First-principles data

Crystal & Functional & Unit cell volume (5 atoms) [Å³] & Volume per atom [Å³] \\
\hline
cubic perovskite PrAlO$_{3}$ & MS-PBEl & 53.29 & 10.66 \\